r2SCAN gives AuScO2 (R-3m) an electron effective mass for density of states calculations of 1.2 m_e, a NC (300 K) of 3.3e+19 per cm³, an energy offset of the second conduction band from the first of 1.18 eV, a hole effective mass mh* of 0.49 m_e, a valence-band density-of-states effective mass of 2.3 m_e and a Nv at 300 K of 8.9e+19 per cm³.